Formula	Space group	System	Functional	Magnetization M [μB/atom]
Cu2ThO4	I41/a	-	r2SCAN+U	0.0
nickel trifluoride (NiF3)	-	(11-20)-oriented slab, approximately 10 Å thick, with H on the outermost F sites	HSE06 hybrid DFT	0.2
LiRuF6	P312	-	DD-PBE0	0.4
Fe5Ga2Si	I4/mmm, no. 139	(001) in-plane biaxial strain of -0.75%	r2SCAN meta-GGA	1.2